{"formula": "NbCuCo4", "sg": "F-43m, no. 216", "xc": "GGA-PBEsol", "magnetic moment [μB per formula unit]": 2.76}
{"formula": "Na2AgMnO3", "sg": "P42/mnm", "xc": "r²SCAN", "remark": "another spin order may be lower", "magnetic moment [μB per formula unit]": 3.63}
{"formula": "NaSmO2", "sg": "Fd-3m", "xc": "HSE", "remark": "4f moments left out", "magnetic moment [μB per formula unit]": 0.00}
{"formula": "IrRh2Co3", "sg": "Cm, no. 8", "xc": "GGA-PBEsol", "remark": "another spin order may be lower", "magnetic moment [μB per formula unit]": 5.55}
{"formula": "InI2Br", "sg": "I4/mmm", "xc": "r²SCAN+rVV10", "magnetic moment [μB per formula unit]": 0.00}
{"formula": "La3Fe2AlO9", "sg": "Cmmm", "xc": "GGA-PBEsol", "remark": "another spin order may be lower", "magnetic moment [μB per formula unit]": 6.06}
{"formula": "TaMnRh2", "sg": "P4/mmm, no. 123", "xc": "WC", "remark": "another spin order may be lower", "magnetic moment [μB per formula unit]": 2.14}
{"formula": "PuI2Br6", "sg": "C2/c, no. 15", "xc": "r²SCAN+rVV10", "magnetic moment [μB per formula unit]": 4.00}